Computed values

PBE+U predicts that ScFeO3 in No. 9 has a cell volume V of 685.8 Å³, a number of formula units Z of 12 and a volume per atom of 11.43 Å³.